Simulation summary

* SrGaBO4 (space group Pnma): DFT-r2SCAN unit cell volume 326.4 Å³, number of formula units Z 4